Computed values

Q: What does DFT-r2SCAN give for NbV₆W₂ (#2)?
A: The E_above_hull is 64 meV per atom, the cohesive energy per atom is 5.61 eV/atom, the electronic DOS g(E_F) is 1.05 per eV per atom, the bare electronic specific heat coefficient γ is 22.23 mJ/(mol K²), the theoretical density is 9.72 g cm⁻³ and the spin-orbit-corrected formation energy per atom is -0.004 eV/atom.

Q: What does DFT-r2SCAN give for FeGa₅ (#140)?
A: The E_above_hull is 57 meV per atom, the cohesive energy per atom is 3.15 eV/atom, the electronic DOS g(E_F) is 0.34 per eV per atom, the bare electronic specific heat coefficient γ is 4.86 mJ/(mol K²) and the theoretical density is 7.00 g cm⁻³.

Task: estimate the DFT-r2SCAN result for Ni₅Pt₇ (#12).
Answer: E_above_hull 45 meV per atom, cohesive energy per atom 5.34 eV/atom, electronic DOS g(E_F) 0.92 per eV per atom, bare electronic specific heat coefficient γ 26.2 mJ/(mol K²), theoretical density 16.85 g cm⁻³ and spin-orbit-corrected formation energy per atom -0.074 eV/atom

Task: estimate the DFT-r2SCAN result for SrCa2GaO (P4/mmm).
Answer: E_above_hull 61 meV per atom, cohesive energy per atom 3.78 eV/atom, electronic DOS g(E_F) 0.57 per eV per atom, bare electronic specific heat coefficient γ 6.70 mJ/(mol K²) and theoretical density 3.59 g cm⁻³

Task: estimate the DFT-r2SCAN result for Sc₄GeN₂S (#187).
Answer: E_above_hull 91 meV per atom, cohesive energy per atom 5.84 eV/atom, electronic DOS g(E_F) 0.29 per eV per atom, bare electronic specific heat coefficient γ 5.52 mJ/(mol K²) and theoretical density 4.36 g cm⁻³

Task: estimate the DFT-r2SCAN result for MgHf2Al3 (P63/mmc).
Answer: E_above_hull 67 meV per atom, cohesive energy per atom 4.55 eV/atom, electronic DOS g(E_F) 0.50 per eV per atom, bare electronic specific heat coefficient γ 7.14 mJ/(mol K²), theoretical density 7.12 g cm⁻³ and spin-orbit-corrected formation energy per atom -0.351 eV/atom

Q: What does DFT-r2SCAN give for MoCrP (#62)?
A: The E_above_hull is 52 meV per atom, the cohesive energy per atom is 4.59 eV/atom, the electronic DOS g(E_F) is 0.68 per eV per atom, the bare electronic specific heat coefficient γ is 4.83 mJ/(mol K²) and the theoretical density is 7.64 g cm⁻³.

Q: What does DFT-r2SCAN give for LaFeC (#12)?
A: The E_above_hull is 87 meV per atom, the cohesive energy per atom is 5.51 eV/atom, the electronic DOS g(E_F) is 0.57 per eV per atom, the bare electronic specific heat coefficient γ is 4.05 mJ/(mol K²) and the theoretical density is 6.50 g cm⁻³.

Task: estimate the DFT-r2SCAN result for Er₂Mn₁₂P₇ (#174).
Answer: E_above_hull 0.0 meV per atom, electronic DOS g(E_F) 0.54 per eV per atom, bare electronic specific heat coefficient γ 26.9 mJ/(mol K²), theoretical density 6.88 g cm⁻³ and total moment (4f moments not included) 0.00 μB per formula unit

Q: What does DFT-r2SCAN give for Cr₄Rh₅Ir₄ (#87)?
A: The E_above_hull is 43 meV per atom, the cohesive energy per atom is 5.51 eV/atom, the electronic DOS g(E_F) is 0.86 per eV per atom, the bare electronic specific heat coefficient γ is 26.4 mJ/(mol K²), the theoretical density is 13.93 g cm⁻³ and the spin-orbit-corrected formation energy per atom is -0.162 eV/atom.

Task: estimate the DFT-r2SCAN result for Sc₆WSb₂ (#189).
Answer: E_above_hull 33 meV per atom, cohesive energy per atom 4.70 eV/atom, electronic DOS g(E_F) 0.37 per eV per atom, bare electronic specific heat coefficient γ 7.83 mJ/(mol K²), theoretical density 5.61 g cm⁻³ and spin-orbit-corrected formation energy per atom -0.561 eV/atom

Task: estimate the DFT-r2SCAN result for Ba₃Ga₂Si₂ (#71).
Answer: E_above_hull 0.0 meV per atom, cohesive energy per atom 3.58 eV/atom, electronic DOS g(E_F) 0.35 per eV per atom, bare electronic specific heat coefficient γ 5.81 mJ/(mol K²) and theoretical density 4.71 g cm⁻³

Task: estimate the DFT-r2SCAN result for KPtTeO₆ (#149).
Answer: E_above_hull 34 meV per atom, cohesive energy per atom 3.91 eV/atom, electronic DOS g(E_F) 0.12 per eV per atom, bare electronic specific heat coefficient γ 2.61 mJ/(mol K²), theoretical density 5.38 g cm⁻³ and spin-orbit-corrected formation energy per atom -1.044 eV/atom

Q: What does DFT-r2SCAN give for Sc4RhBi (P21/m)?
A: The E_above_hull is 77 meV per atom, the cohesive energy per atom is 4.60 eV/atom, the electronic DOS g(E_F) is 0.65 per eV per atom, the bare electronic specific heat coefficient γ is 9.24 mJ/(mol K²), the theoretical density is 6.10 g cm⁻³ and the spin-orbit-corrected formation energy per atom is -0.606 eV/atom.

Q: What does r2SCAN+rVV10 give for BaAgZnSb₂ (#119)?
A: The E_above_hull is 86 meV per atom, the cohesive energy per atom is 3.07 eV/atom, the electronic DOS g(E_F) is 0.34 per eV per atom, the bare electronic specific heat coefficient γ is 4.05 mJ/(mol K²), the theoretical density is 6.80 g cm⁻³ and the spin-orbit-corrected formation energy per atom is -0.543 eV/atom.

Q: What does DFT-r2SCAN give for RhPdCu (#129)?
A: The E_above_hull is 77 meV per atom, the cohesive energy per atom is 4.48 eV/atom, the electronic DOS g(E_F) is 1.06 per eV per atom, the bare electronic specific heat coefficient γ is 7.53 mJ/(mol K²) and the theoretical density is 11.23 g cm⁻³.

Q: What does DFT-r2SCAN give for Ba₅Rh₂Zn₅ (#12)?
A: The E_above_hull is 60 meV per atom, the cohesive energy per atom is 2.63 eV/atom, the electronic DOS g(E_F) is 0.58 per eV per atom, the bare electronic specific heat coefficient γ is 16.3 mJ/(mol K²) and the theoretical density is 5.46 g cm⁻³.

Q: What does r2SCAN+rVV10 give for CaLa3Bi2 (P-4m2)?
A: The E_above_hull is 83 meV per atom, the cohesive energy per atom is 4.18 eV/atom, the electronic DOS g(E_F) is 0.52 per eV per atom, the bare electronic specific heat coefficient γ is 7.38 mJ/(mol K²), the theoretical density is 7.10 g cm⁻³ and the spin-orbit-corrected formation energy per atom is -0.831 eV/atom.

Task: estimate the DFT-r2SCAN result for NbAg₂Au₈ (#12).
Answer: E_above_hull 34 meV per atom, cohesive energy per atom 3.65 eV/atom, electronic DOS g(E_F) 0.32 per eV per atom, bare electronic specific heat coefficient γ 8.2 mJ/(mol K²), theoretical density 16.33 g cm⁻³ and spin-orbit-corrected formation energy per atom -0.067 eV/atom

Task: estimate the DFT-r2SCAN result for HfAsS (#71).
Answer: E_above_hull 0.0 meV per atom, cohesive energy per atom 5.40 eV/atom, electronic DOS g(E_F) 0.17 per eV per atom, bare electronic specific heat coefficient γ 1.20 mJ/(mol K²), theoretical density 8.36 g cm⁻³ and spin-orbit-corrected formation energy per atom -1.339 eV/atom

Task: estimate the DFT-r2SCAN result for Y₄MgCu₃ (#47).
Answer: E_above_hull 60 meV per atom, cohesive energy per atom 3.88 eV/atom, electronic DOS g(E_F) 0.63 per eV per atom, bare electronic specific heat coefficient γ 11.84 mJ/(mol K²) and theoretical density 5.32 g cm⁻³

Q: What does DFT-r2SCAN give for Ca2Pt2Ga (Immm)?
A: The E_above_hull is 25 meV per atom, the cohesive energy per atom is 4.70 eV/atom, the electronic DOS g(E_F) is 0.40 per eV per atom, the bare electronic specific heat coefficient γ is 4.65 mJ/(mol K²), the theoretical density is 8.49 g cm⁻³ and the spin-orbit-corrected formation energy per atom is -1.003 eV/atom.

Q: What does DFT-r2SCAN give for Mn₅Co₃ (#65)?
A: The E_above_hull is 53 meV per atom, the cohesive energy per atom is 3.95 eV/atom, the electronic DOS g(E_F) is 0.25 per eV per atom, the bare electronic specific heat coefficient γ is 4.72 mJ/(mol K²) and the theoretical density is 7.66 g cm⁻³.

Task: estimate the DFT-r2SCAN result for ZrNbAs (Pmmn).
Answer: E_above_hull 61 meV per atom, cohesive energy per atom 5.93 eV/atom, electronic DOS g(E_F) 0.52 per eV per atom, bare electronic specific heat coefficient γ 3.66 mJ/(mol K²) and theoretical density 7.80 g cm⁻³

Task: estimate the r2SCAN+rVV10 result for Sr₂Rh₃Bi₄ (#69).
Answer: E_above_hull 51 meV per atom, cohesive energy per atom 4.00 eV/atom, electronic DOS g(E_F) 0.40 per eV per atom, bare electronic specific heat coefficient γ 8.55 mJ/(mol K²), theoretical density 9.64 g cm⁻³ and spin-orbit-corrected formation energy per atom -0.471 eV/atom

Task: estimate the DFT-r2SCAN result for Rb₃Cu₈Se₆ (#12).
Answer: E_above_hull 17 meV per atom, cohesive energy per atom 3.41 eV/atom, electronic DOS g(E_F) 0.32 per eV per atom, bare electronic specific heat coefficient γ 12.9 mJ/(mol K²) and theoretical density 5.69 g cm⁻³

Q: What does DFT-r2SCAN give for Zr4AlSnN2 (P-6m2)?
A: The E_above_hull is 91 meV per atom, the cohesive energy per atom is 6.11 eV/atom, the electronic DOS g(E_F) is 0.38 per eV per atom, the bare electronic specific heat coefficient γ is 7.12 mJ/(mol K²), the theoretical density is 6.65 g cm⁻³ and the spin-orbit-corrected formation energy per atom is -1.208 eV/atom.

Q: What does DFT-r2SCAN give for AgAu₅ (#189)?
A: The E_above_hull is 9 meV per atom, the cohesive energy per atom is 3.36 eV/atom, the electronic DOS g(E_F) is 0.27 per eV per atom, the bare electronic specific heat coefficient γ is 3.84 mJ/(mol K²), the theoretical density is 17.26 g cm⁻³ and the spin-orbit-corrected formation energy per atom is -0.028 eV/atom.

Q: What does DFT-r2SCAN give for Mn₆CoRu₅ (#71)?
A: The E_above_hull is 33 meV per atom, the cohesive energy per atom is 4.74 eV/atom, the electronic DOS g(E_F) is 0.58 per eV per atom, the bare electronic specific heat coefficient γ is 16.3 mJ/(mol K²) and the theoretical density is 9.40 g cm⁻³.

Task: estimate the r2SCAN+rVV10 result for Cs2MnU2Te6 (C2/m).
Answer: E_above_hull 62 meV per atom, cohesive energy per atom 3.94 eV/atom, electronic DOS g(E_F) 0.18 per eV per atom, bare electronic specific heat coefficient γ 4.6 mJ/(mol K²) and theoretical density 5.82 g cm⁻³

Q: What does DFT-r2SCAN give for Sc₅ZrCo₆ (#65)?
A: The E_above_hull is 0.0 meV per atom, the cohesive energy per atom is 4.83 eV/atom, the electronic DOS g(E_F) is 0.36 per eV per atom, the bare electronic specific heat coefficient γ is 10.3 mJ/(mol K²) and the theoretical density is 5.93 g cm⁻³.

Task: estimate the DFT-r2SCAN result for Mg₃Hf₂Zr₂ (#65).
Answer: E_above_hull 72 meV per atom, cohesive energy per atom 4.12 eV/atom, electronic DOS g(E_F) 0.40 per eV per atom, bare electronic specific heat coefficient γ 6.58 mJ/(mol K²), theoretical density 6.29 g cm⁻³ and spin-orbit-corrected formation energy per atom 0.055 eV/atom